First-principles data

Br1 Ca4 H1 N2 [R-3m, rhombohedral]; r²SCAN; E above hull 7 meV/atom; cohesive energy of the solid 3.99 eV per atom; crystal density 3.08 g/cm^3